According to DFT (r2SCAN), Nd₂MnRhO₆ (P2₁/c, monoclinic) has a formation energy from the elements of -2.66 eV per atom.

According to SevenNet-l3i5 (machine-learned potential), Mg₃Si₂GeP₆ (C2, monoclinic) has a formation energy from the elements of -0.34 eV per atom.

According to PET-OMat-S (machine-learned potential), Ge5SiC2 (R3m) has a formation energy from the elements of 0.50 eV per atom.

According to optB88-vdW, MnSnS₄ (P2/m, monoclinic) (remark: doubtful: it includes the strain energy of another functional's geometry) has a formation energy from the elements of -0.59 eV per atom.

According to DFT (r2SCAN), ScZr₆Rh₂ (C2/m, monoclinic) has a formation energy from the elements of -0.38 eV per atom.

At the r2SCAN+U level, Tl₂NpO₂F₄ (C2/m, monoclinic) shows a formation energy from the elements of -2.66 eV per atom.

At the DFT (r2SCAN) level, PdTe (R3m, rhombohedral) shows a formation energy from the elements of -0.37 eV per atom. Measurements on PdTe (kotulskite, P63/mmc) find a formation enthalpy of -37.7 kJ/mol (298.15 K).

At the r2SCAN+U+rVV10 level, NH₄Fe₃(SO₄)₂(OH)₆ (C2, monoclinic) shows a formation energy from the elements of -1.32 eV per atom.